Computed values

amorphous Te34Sb30Se19Ge17 was studied in r2SCAN+rVV10 (remark: a learned potential made the glass), where its phonon entropy Sph (T = 300 K) equals 5.65 k_B per atom and its ZPVE equals 19.9 meV per atom.

amorphous Al0.67Hf0.17La0.16O0.76N0.55 was studied in r2SCAN+rVV10 (remark: a learned potential made the glass), where its phonon entropy Sph (T = 300 K) equals 1.98 k_B per atom and its ZPVE equals 81.1 meV per atom.

Within DFT-r2SCAN, amorphous Co80B11Si9 (remark: a learned potential made the glass; some cells are partly ordered) is found to have a phonon entropy Sph (T = 300 K) of 3.20 k_B per atom and a ZPVE of 44.7 meV per atom.

Within DFT-r2SCAN, amorphous Ni0.5W0.1B0.4 (remark: a learned potential made the glass) is found to have a phonon entropy Sph (T = 300 K) of 2.65 k_B per atom and a ZPVE of 60.5 meV per atom.

Within r2SCAN+rVV10, amorphous Si0.68B0.22Mg0.1O0.44N0.9 (remark: a learned potential made the glass) is found to have a phonon entropy Sph (T = 300 K) of 1.31 k_B per atom and a ZPVE of 113 meV per atom.

amorphous SnO2-In2O3-ZnO-Ga2O3 (13.1 mol% In2O3, 13.1 mol% ZnO and 6 mol% Ga2O3, balance SnO2) was studied in r2SCAN+rVV10 (remark: a learned potential made the glass), where its phonon entropy Sph (T = 300 K) equals 2.45 k_B per atom and its ZPVE equals 66.3 meV per atom.

Within r2SCAN+rVV10, amorphous In2O3-SnO2-WO3 (39.4 mol% SnO2 and 9.1 mol% WO3, balance In2O3) (remark: a learned potential made the glass) is found to have a phonon entropy Sph (T = 300 K) of 2.61 k_B per atom and a ZPVE of 63.7 meV per atom.

Within r2SCAN+rVV10, amorphous Y2O3-doped SiO2 (17.6 mol% Y2O3) (remark: a learned potential made the glass) is found to have a phonon entropy Sph (T = 300 K) of 1.94 k_B per atom and a ZPVE of 92.5 meV per atom.

amorphous Ni0.5Ti0.5 was studied in DFT-r2SCAN (remark: a learned potential made the glass), where its phonon entropy Sph (T = 300 K) equals 3.69 k_B per atom and its ZPVE equals 35.0 meV per atom.

amorphous Al39Si35Ba26 oxide was studied in r2SCAN+rVV10 (remark: a learned potential made the glass), where its phonon entropy Sph (T = 300 K) equals 2.18 k_B per atom and its ZPVE equals 86.3 meV per atom.

Within r2SCAN+rVV10, amorphous Sb45Ge25Te16Se14 (remark: a learned potential made the glass) is found to have a phonon entropy Sph (T = 300 K) of 5.39 k_B per atom and a ZPVE of 21.8 meV per atom.

amorphous As50Te50 was studied in r2SCAN+rVV10 (remark: a learned potential made the glass), where its phonon entropy Sph (T = 300 K) equals 5.48 k_B per atom and its ZPVE equals 21.8 meV per atom.